## TaAs (space group Fdd2)
PBEsol results
ΘD (elastic): 374.2 K

## LuHfNbO₆ (space group Pc)
PBEsol, harmonic results
PBEsol frequency of the lowest zone-center optical mode (imaginary given as negative): 83 cm⁻¹
PBEsol maximum zone-center phonon frequency without the nonanalytic term: 820 cm⁻¹
min ωph(q) over cell-doubling q (PBEsol, < 0 if imaginary): 41 cm⁻¹
most negative phonon frequency (PBEsol, 0 if no imaginary modes): 0 cm⁻¹
PBEsol highest phonon frequency ω_max: 858 cm⁻¹
centroid of the PBEsol phonon density of states: 355 cm⁻¹

## RbPbBr₃ (rubidium tribromoplumbate) (space group Cmcm)
r2SCAN+rVV10 results
density: 5.00 g/cm³
formation energy with respect to competing phases: 8 meV per atom
crystal binding energy relative to isolated atoms: 3.13 eV/atom

## TlTaO₄ (space group I4₁/a)
HSE06+D3 results
computed band gap: 3.20 eV